r²SCAN run on amorphous Zr63Ti24Al13 (remark: a learned potential made the glass; this method failed its lab check) finished: total thermal conductivity at 300 K = 5.17 W/(m K), electronic thermal conductivity at 300 K = 4.59 W/(m K), vibrational thermal conductivity at 300 K = 0.58 W/(m K)